Calculated properties

[PBEsol+DMFT] CrFe5Pt (R3m): Sommerfeld coefficient γ = 104.51 mJ/(mol K²)
[PBEsol+DMFT] Hf2S5SeV (Cm): Sommerfeld coefficient γ = 43.425 mJ/(mol K²)
[PBEsol+DMFT] Ru2AlP (P4/mmm): Sommerfeld coefficient γ = 1.604 mJ/(mol K²)
[PBEsol+DMFT] Cr3Co (Cmcm), (001) surface, 6.0 Å film: Sommerfeld coefficient γ = 43.44 mJ/(mol K²)
[PBEsol+DMFT] Mg2N2Ni (C2/m): Sommerfeld coefficient γ = 0.495 mJ/(mol K²)
[PBEsol+DMFT] γ′-trinickel aluminide (Ni3Al) (Pm-3m), -1.6% uniaxial strain along [111]: Sommerfeld coefficient γ = 20.320 mJ/(mol K²) [lab value: unstrained Ni3Al (Cu3Au type, Pm-3m): Sommerfeld coefficient 26 mJ/(mol K²)]
[PBEsol+DMFT] B4Ni2Ta (Immm), at 1.5 GPa: Sommerfeld coefficient γ = 6.811 mJ/(mol K²)
[PBEsol+DMFT] CoNb2 (I4/mcm): Sommerfeld coefficient γ = 7.119 mJ/(mol K²)
[PBEsol+DMFT] Nb3Co2Ga3 (P-62m): Sommerfeld coefficient γ = 29.680 mJ/(mol K²)
[PBEsol+DMFT] AlPdZr (P63/mmc): Sommerfeld coefficient γ = 3.216 mJ/(mol K²)
[PBEsol+DMFT] BCoMn (Fmmm): Sommerfeld coefficient γ = 25.746 mJ/(mol K²)
[PBEsol+DMFT] BaCaNb2O6 (Fm-3m), at 7.5 GPa: Sommerfeld coefficient γ = 7.55 mJ/(mol K²)
[PBEsol+DMFT] CaGeInRh3 (P-6m2): Sommerfeld coefficient γ = 8.400 mJ/(mol K²)
[PBEsol+DMFT] IrCo5Ag2 (Amm2): Sommerfeld coefficient γ = 262.08 mJ/(mol K²)
[PBEsol+DMFT] Co2Lu3Zn (P4/mmm), on the lattice of Y3Co2Zn: Sommerfeld coefficient γ = 20.376 mJ/(mol K²)
[PBEsol+DMFT] LaMnP2Ru (I-4m2): Sommerfeld coefficient γ = 11.445 mJ/(mol K²)
[PBEsol+DMFT] Co8Fe (I4/mmm): Sommerfeld coefficient γ = 106.65 mJ/(mol K²)
[PBEsol+DMFT] Si2Ta2Ti (P4/mbm): Sommerfeld coefficient γ = 3.005 mJ/(mol K²)
[PBEsol+DMFT] Cr4CN (I-4m2): Sommerfeld coefficient γ = 20.478 mJ/(mol K²)
[PBEsol+DMFT] AlMoV4 (P4/mmm): Sommerfeld coefficient γ = 12.048 mJ/(mol K²)
[PBEsol+DMFT] Ga4Pd2Sc (R-3m): Sommerfeld coefficient γ = 6.041 mJ/(mol K²)
[PBEsol+DMFT] MgTaRu2 (Fm-3m): Sommerfeld coefficient γ = 6.740 mJ/(mol K²)
[PBEsol+DMFT] Sc2NiAl4Si2, (001) film, about 9 Å thick (on the ordered crystal's own axes): Sommerfeld coefficient γ = 13.032 mJ/(mol K²)
[PBEsol+DMFT] Al3Co4Nb (I4/mmm), +1% biaxial strain in the (001) plane: Sommerfeld coefficient γ = 37.872 mJ/(mol K²)
[PBEsol+DMFT] Zr3Mn2Zn (P4/mmm), (110) surface, 4.5 Å film: Sommerfeld coefficient γ = 55.620 mJ/(mol K²)
[PBEsol+DMFT] NiFe2Se4, (001) film, about 10 Å thick: Sommerfeld coefficient γ = 46.011 mJ/(mol K²)
[PBEsol+DMFT] TiAgCo2 (P4/mmm): Sommerfeld coefficient γ = 32.032 mJ/(mol K²)
[PBEsol+DMFT] Co2GeIr2Si (P4mm), 1 + 1 superlattice: Sommerfeld coefficient γ = 24.348 mJ/(mol K²)
[PBEsol+DMFT] Be5Fe (F-43m), -3% uniaxial strain along [001]: Sommerfeld coefficient γ = 23.526 mJ/(mol K²)
[PBEsol+DMFT] Co2Ge2TaTi (P4mm): Sommerfeld coefficient γ = 8.862 mJ/(mol K²)
[PBEsol+DMFT] Co5Mo2Ru (Amm2): Sommerfeld coefficient γ = 27.024 mJ/(mol K²)
[PBEsol+DMFT] Hf3Nb3Pt2 (Pmm2), -1.5% uniaxial strain along [010]: Sommerfeld coefficient γ = 12.728 mJ/(mol K²)